Computed values

Pb5SSeTe3 (R3m)
functional: DFT (PBEsol)
frequency of the lowest Γ-point optical mode (negative values denote imaginary frequencies): 31.37 1/cm

Pb5Se4Te (C2/m), uniaxial strain ε = +0.75% along [001]
functional: GFN1-xTB (tight binding)
frequency of the lowest Γ-point optical mode (negative values denote imaginary frequencies): -53.40 1/cm

rutile SnO2 (P42/mnm)
functional: PET-MAD-S 1.6 (machine-learned potential)
frequency of the lowest Γ-point optical mode (negative values denote imaginary frequencies): 116.6 1/cm

TaPtAl (F-43m)
functional: SevenNet-0 (machine-learned potential)
frequency of the lowest Γ-point optical mode (negative values denote imaginary frequencies): 143.0 1/cm

A7 Sb, -1% (11-20) biaxial strain
functional: hybrid DFT (HSE06)
frequency of the lowest Γ-point optical mode (negative values denote imaginary frequencies): 123.6 1/cm

LaInF6 (Fm-3m), +1% (001) biaxial strain
functional: vdW-DF3-opt1
frequency of the lowest Γ-point optical mode (negative values denote imaginary frequencies): 21.72 1/cm

LiHg2BSe4 (I-4), -3% (001) biaxial strain
functional: hybrid DFT (HSE06)
frequency of the lowest Γ-point optical mode (negative values denote imaginary frequencies): 32.25 1/cm

ScNbO4 (P2/c), on the lattice of AlNbO4
functional: DFT (r2SCAN)
frequency of the lowest Γ-point optical mode (negative values denote imaginary frequencies): -116.7 1/cm
mean clamped-ion dielectric constant: 5.185
isotropically averaged refractive index n(λ → ∞): 2.277

SrScAu2Ga2 (P-3m1)
functional: hybrid DFT (HSE06)
frequency of the lowest Γ-point optical mode (negative values denote imaginary frequencies): 62.32 1/cm

Li2CdSiSe2STe (Cm)
functional: DFT (r2SCAN)
frequency of the lowest Γ-point optical mode (negative values denote imaginary frequencies): 54.75 1/cm
mean clamped-ion dielectric constant: 5.410
isotropically averaged refractive index n(λ → ∞): 2.326

Cd3ZnSe4 (Amm2), sheared by +3.6% between the [010] and [100] axes
functional: DFT (r2SCAN)
frequency of the lowest Γ-point optical mode (negative values denote imaginary frequencies): 33.49 1/cm

Sc2HfInC (P4/mmm), uniaxial strain ε = +1% along [110]
functional: DFT (r2SCAN)
frequency of the lowest Γ-point optical mode (negative values denote imaginary frequencies): 118.8 1/cm

Sr3PdAs4 (Immm), +1.2% biaxial strain in the (001) plane
functional: DFT (r2SCAN)
frequency of the lowest Γ-point optical mode (negative values denote imaginary frequencies): 49.16 1/cm

MgCdZn2O4 (I-4m2)
functional: DFT (LDA)
frequency of the lowest Γ-point optical mode (negative values denote imaginary frequencies): 122.5 1/cm

alpha-PbO2, sheared by +3.6% between the [001] and [100] axes
functional: PET-MAD-S 1.6 (machine-learned potential)
frequency of the lowest Γ-point optical mode (negative values denote imaginary frequencies): 83.26 1/cm

CoPdP (P4/nmm)
functional: hybrid DFT (HSE06)
frequency of the lowest Γ-point optical mode (negative values denote imaginary frequencies): 75.48 1/cm